With PET-MAD-S 1.6 (machine-learned potential), we obtain for Ta2Pd5RuSi4 (I4/mmm) (remark: doubtful: the cell and its end members may not have kept one structure) a mixing enthalpy with respect to P4/mmm TaRu3Si2 and P4/mmm TaPd3Si2 of 19.99 meV/atom.